DFT results

When K2Pt(NO2)4Cl2 (space group P21/c) is calculated with r2SCAN, the ΔE_hull is 29 meV per atom, the cohesive energy of the solid is 3.81 eV atom⁻¹, the crystal density is 3.06 g/cm3 and the formation enthalpy with spin-orbit coupling is -0.761 eV atom⁻¹.
When Na3LiTi2Si4O14·2H2O (space group C2/c) is calculated with r2SCAN, the ΔE_hull is 0.0 meV per atom, the cohesive energy of the solid is 5.47 eV atom⁻¹ and the crystal density is 2.85 g/cm3. Experiment gives it a density of 2.824 g/cm³ (lintisite, calculated from X-ray cell).
When CuSbOS (space group P4/nmm) is calculated with r2SCAN, the ΔE_hull is 116 meV per atom, the cohesive energy of the solid is 3.71 eV atom⁻¹, the crystal density is 6.39 g/cm3 and the formation enthalpy with spin-orbit coupling is -0.640 eV atom⁻¹.
We ran r2SCAN+rVV10 on AgI4LaO12 (space group Cc, monoclinic) and found that its ΔE_hull is 7 meV per atom, its cohesive energy of the solid is 3.55 eV atom⁻¹, its crystal density is 5.50 g/cm3 and its formation enthalpy with spin-orbit coupling is -0.899 eV atom⁻¹.
We ran r2SCAN+rVV10 on Br3CsGa (space group P2_1/c, monoclinic) and found that its ΔE_hull is 0.0 meV per atom, its cohesive energy of the solid is 3.07 eV atom⁻¹ and its crystal density is 3.98 g/cm3.
We ran r2SCAN on strontium yttrium oxide (space group Cmcm, orthorhombic) and found that its ΔE_hull is 32 meV per atom, its cohesive energy of the solid is 6.65 eV atom⁻¹ and its crystal density is 5.26 g/cm3. Experiment gives SrY2O4 (Pnma) a density of 5.28 g/cm³ (polycrystal, 298 K, 98.8% dense, geometric measurement).
We ran r2SCAN+rVV10 on Sr3Se2S (space group Immm) and found that its ΔE_hull is 7 meV per atom, its cohesive energy of the solid is 4.80 eV atom⁻¹ and its crystal density is 4.27 g/cm3.
We ran r2SCAN+rVV10 on Rb2PdSe2 (space group Immm) and found that its ΔE_hull is 0.0 meV per atom, its cohesive energy of the solid is 3.35 eV atom⁻¹ and its crystal density is 5.02 g/cm3.
We ran r2SCAN+rVV10 on LiAgSrCl4 (space group Imma) and found that its ΔE_hull is 86 meV per atom, its cohesive energy of the solid is 3.68 eV atom⁻¹ and its crystal density is 3.28 g/cm3.
We ran r2SCAN+U on O13V7 (space group P1, triclinic) and found that its ΔE_hull is 4 meV per atom and its crystal density is 4.65 g/cm3.
When AgB2AsO6 (space group C2/c) is calculated with r2SCAN+rVV10, the ΔE_hull is 105 meV per atom, the cohesive energy of the solid is 5.31 eV atom⁻¹ and the crystal density is 4.28 g/cm3.
We ran r2SCAN+rVV10 on Sc2CBr2 (space group R-3m) and found that its ΔE_hull is 0.0 meV per atom, its cohesive energy of the solid is 5.35 eV atom⁻¹ and its crystal density is 4.38 g/cm3.